Computed values

- CdGe2Br6 (space group C2/m): LDA conventional cell volume (18 atoms) 492.8 Å³, volume per atom 27.38 Å³
- Sr2SbBr (space group I4_1/amd, tetragonal): SevenNet-0 (machine-learned potential) unit-cell volume (16 atoms) 581.1 Å³
- indium disilicate (space group C2/m, monoclinic): r2SCAN unit cell volume (Z = 2) 263.7 Å³
- Ni3Y4Ge8 (space group Pmm2, orthorhombic): r2SCAN volume of the conventional unit cell 275.7 Å³, number of atoms in the cell 15
- Pb3SeTe2 (space group Pmmn, orthorhombic): PBEsol volume of the unit cell (12 atoms) 381.0 Å³, volume per atom 31.75 Å³
- CsPuWO6 (space group Imma): r2SCAN unit cell volume (Z = 4) 616.0 Å³
- vanadium phosphorus trisulfide (space group Pnnm, orthorhombic): r2SCAN+rVV10 unit cell volume 370.0 Å³, number of formula units Z 4
- NaLiFeF4 (space group Imma): PBE+U unit cell volume 362.3 Å³, number of atoms in the cell 28, volume per atom 12.94 Å³
- Au3O5C (space group P-1, triclinic): r2SCAN+rVV10 cell volume V (Z = 2) 250.9 Å³
- CsBH4S4 (space group Cc): r2SCAN conventional cell volume 924.0 Å³, number of atoms in the cell 40
- CaAgBi (space group P63mc): r2SCAN volume of the unit cell (6 atoms) 159.6 Å³
- Nb3W5 (space group P-4m2, tetragonal): PBEsol volume of the conventional unit cell 133.2 Å³, number of formula units Z 1